Computed values

When Ba4Sr5Ir [I4/mmm, tetragonal] is calculated with r2SCAN, the formation energy is -0.1 eV per atom.

When CrSnRuO6 [P42nm, tetragonal] is calculated with r2SCAN+U, the E above hull is 39 meV per atom, the calculated density is 6.22 g/cm3 and the formation energy per atom including spin-orbit coupling is -1.749 eV per atom.

When Pd4Te3Br4 [P-1, triclinic] is calculated with r2SCAN+rVV10, the calculated min. direct gap (incl. SOC) is 0.87 eV.

We ran r2SCAN on Ti12Nb6Ir [R-3] and found that its first-neighbor distance r(Ti–Nb) is 2.73 Å, its nearest-neighbour Ti–Ti distance is 2.74 Å and its first-neighbor distance r(Nb–Ir) is 2.75 Å.

When SrCu2GeS4 [Pmn21, orthorhombic] is calculated with r2SCAN, the electron effective mass along c is 0.23 m_0, the electron effective mass along the a axis is 0.25 m_0 and the effective electron mass in the b direction is 0.27 m_0.

We ran G0W0@r2SCAN on BaAl4Se7 [Pc] (on the r2SCAN+rVV10 structure) and found that its calculated energy band gap is 4.1 eV.

When Cu2CdGeSTe3 [Cm, monoclinic] is calculated with r2SCAN, the lowest optical phonon frequency at Γ (imaginary shown as negative) is 47.44 cm^-1.

When electrons in WMoS4 [Amm2] is calculated with HSE06 + SOC, the 900 K Seebeck coefficient when doped to 1e+18 carriers per cubic centimeter is -736 uV/K, the 900 K Seebeck coefficient when doped to 1e+19 carriers per cubic centimeter is -538 uV/K, the 900 K Seebeck coefficient when doped to 1e+20 carriers per cubic centimeter is -342 uV/K and the 900 K Seebeck coefficient when doped to 1e+21 carriers per cubic centimeter is -158 uV/K.